{"formula": "Cs6Ti2O7", "sg": "P21/c", "xc": "r²SCAN", "unit cell volume (Z = 2) [Å³]": 725.7}
{"formula": "B1 LaP", "xc": "revPBE", "unit cell volume (8 atoms) [Å³]": 226.4}
{"formula": "rhombohedral NbSn₂S₆", "sg": "R-3, no. 148", "xc": "HSE06+D3(BJ)", "unit cell volume (hexagonal axes, 27 atoms) [Å³]": 572.0}
{"formula": "orthorhombic HfZrSi₂", "sg": "Pmc2₁, no. 26", "xc": "GGA-PBEsol", "unit cell volume [Å³]": 135.8, "number of formula units Z": 2, "volume per atom [Å³]": 16.98}
{"formula": "orthorhombic SrCuH₃", "sg": "Cmc2₁, no. 36", "xc": "GGA-PBEsol", "unit cell volume [Å³]": 237.8, "number of formula units Z": 4, "volume per atom [Å³]": 11.89}
{"formula": "orthorhombic Ta₃Ag", "sg": "Cmmm, no. 65", "xc": "GGA-PBEsol", "unit cell volume [Å³]": 138.7, "number of formula units Z": 2}
{"formula": "hexagonal Sc₁₀In₃Te₃", "sg": "P-62m, no. 189", "xc": "r²SCAN", "unit cell volume [Å³]": 370.6, "number of atoms in the cell": 16}
{"formula": "massicot (PbO)", "xc": "r2SCAN+rVV10", "unit cell volume (8 atoms) [Å³]": 153.8}
{"formula": "RePt8", "sg": "I4/mmm", "xc": "MACE-MPA-0 (machine-learned potential)", "unit cell volume (18 atoms) [Å³]": 278.9}
{"formula": "tetragonal Sc₃PdGaSn", "sg": "I4/mmm, no. 139", "xc": "GGA-PBEsol", "unit cell volume (24 atoms) [Å³]": 463.0}
{"formula": "YSc2Al3N6", "sg": "Amm2", "xc": "GGA-PBEsol", "unit cell volume (24 atoms) [Å³]": 253.3}
{"formula": "hexagonal CaHg₃", "sg": "P6₃/mmc, no. 194", "xc": "r²SCAN", "unit cell volume [Å³]": 196.5, "number of atoms in the cell": 8}
{"formula": "Li2CdGeTe4", "sg": "I-42m", "xc": "GAM", "unit cell volume (Z = 2) [Å³]": 542.0, "volume per atom [Å³]": 33.87}
{"formula": "orthorhombic NbSbO₄", "sg": "Pna2₁, no. 33", "xc": "HSE", "unit cell volume [Å³]": 329.5, "number of atoms in the cell": 24}
{"formula": "orthorhombic URuSi", "sg": "Pnma, no. 62", "xc": "r²SCAN", "unit cell volume [Å³]": 206.2, "number of formula units Z": 4, "volume per atom [Å³]": 17.18}
{"formula": "tetragonal CaGa₂Te₄", "sg": "P-42m, no. 111", "xc": "GGA-PBEsol", "unit cell volume [Å³]": 250.9, "number of formula units Z": 1}
{"formula": "Ti2W2CN", "sg": "I-4m2", "xc": "GGA-PBEsol", "unit cell volume [Å³]": 147.1, "number of formula units Z": 2}
{"formula": "Rh2RuO6", "sg": "P42/mnm", "xc": "r²SCAN", "unit cell volume [Å³]": 186.8, "number of formula units Z": 2}
{"formula": "ScSbSe", "sg": "P4/nmm", "xc": "r²SCAN", "unit cell volume (6 atoms) [Å³]": 146.3, "volume per atom [Å³]": 24.39}
{"formula": "orthorhombic CaZrO₂Se", "sg": "Amm2, no. 38", "xc": "GGA-PBE", "unit cell volume [Å³]": 187.7, "number of formula units Z": 2}
{"formula": "trigonal Sb₂Se", "sg": "P-3m1, no. 164", "xc": "r2SCAN+rVV10", "unit cell volume [Å³]": 261.1, "number of formula units Z": 3}
{"formula": "rock-salt InTe", "xc": "GGA-PBEsol", "unit cell volume (Z = 4) [Å³]": 233.9}
{"formula": "rhombohedral BiScO₃", "sg": "R3c, no. 161", "xc": "GGA-PBEsol", "unit cell volume (hexagonal axes, Z = 6) [Å³]": 405.4}
{"formula": "orthorhombic CuCdAsO₄", "sg": "Cmcm, no. 63", "xc": "r²SCAN", "unit cell volume [Å³]": 350.3, "number of formula units Z": 4}